Q: What does r2SCAN give for LaInS₃ (No. 11)?
A: The Vzz at the La nucleus is 9.96 ×10²¹ V/m², the η of the EFG at La is 0.81, the La quadrupolar coupling constant CQ (absolute value) is 49.6 MHz, the highest zero-field quadrupole resonance frequency of the La nuclei is 9.88 MHz, the Vzz at the In nucleus is -9.72 ×10²¹ V/m² and the η of the EFG at In is 0.24.

Q: What does r2SCAN give for CaLa₃Zn₂ (No. 123)?
A: The unscreened plasma frequency is 2.36 eV, the vF,rms is 3.22 ×10⁵ m/s, the bulk resistivity × electron mean free path is 33.5 ×10⁻¹⁶ Ω m², the ωp,min is 0.92 eV, the ωp,max is 2.82 eV and the product of bulk resistivity and mean free path (ρ0λ) along the optimal axis is 24.4 ×10⁻¹⁶ Ω m².

Task: estimate the r²SCAN+rVV10 result for Cs₂NbNiS₄ (No. 70).
Answer: energy above hull (E_hull) 14 meV per atom, E_coh 4.46 eV per atom and D_calc 3.81 g/cc

Task: estimate the r2SCAN result for Ca₃Ag₂Au (No. 123).
Answer: average volume per atom 24.5 Å³/atom

Task: estimate the r2SCAN result for Zr₄NiP (No. 124).
Answer: Zr-4d N(EF) per eV per Zr atom 0.98, Ni-3d N(EF) per eV per Ni atom 0.31 and P-3p N(EF) per eV per P atom 0.11

Q: What does TM give for a nanosheet of W₃MoS₈ (No. 6) (N = 2 layers) (remark: doubtful)?
A: The surface ionisation energy is 5.39 eV.

Task: estimate the r²SCAN+rVV10 result for Au(001) on Sc2O3(110) (bixbyite structure) (remark: this method failed a lab check: a work of adhesion's change between two substrates).
Answer: interfacial work of separation 0.930 J/m², work of adhesion Wad (at most 2γ_metal) 0.930 J/m² and equilibrium contact angle 109 degrees

Task: estimate the r2SCAN result for YSc₂As (No. 63).
Answer: stiffness coefficient c11 128 GPa, stiffness coefficient c12 44.0 GPa, stiffness coefficient c13 51.1 GPa, stiffness coefficient c22 120 GPa, stiffness coefficient c23 42.7 GPa and stiffness coefficient c33 127 GPa

Task: estimate the HSE06+SOC result for p-type conduction in PON (No. 9).
Answer: maximum power factor divided by relaxation time at room temperature 11 ×10¹⁰ W/(m K² s), maximum power factor divided by relaxation time at 600 K 32 ×10¹⁰ W/(m K² s) and maximum power factor divided by relaxation time at 900 K 49 ×10¹⁰ W/(m K² s)

Q: What does r²SCAN+rVV10 give for K₂NaSnCl₅ (No. 36)?
A: The energy above hull (E_hull) is 75 meV per atom, the E_coh is 3.28 eV per atom, the D_calc is 2.59 g/cc and the formation energy E_f calculated with spin–orbit coupling (SOC) is -1.836 eV per atom.

Q: What does r²SCAN with HSE06 band edges give for Cl on O's site in Y3CuO6 (P-1) (site 2i at 0.15 0.29 0.39)?
A: The emission FWHM at room temperature for hole capture in charge state 0 is 0.48 eV.

Q: What does vdW-DF-cx give for Mg2YLuAu4Zn4 (P2/c) (2 + 2 superlattice) (remark: doubtful: it includes the strain energy of another functional's geometry)?
A: The E_form is -0.55 eV per atom.